Calculated properties

Compound, Space group, Case, Theory, "m*_cond (electrons, HSE06 bands) [m_0]"
Al3AsP2, I-4m2, carriers: electrons, a thermal average over PBEsol's bands (fitted to HSE06's), 0.339
BaO3, #113, carriers: electrons, a thermal average over PBEsol's bands (fitted to HSE06's), 0.905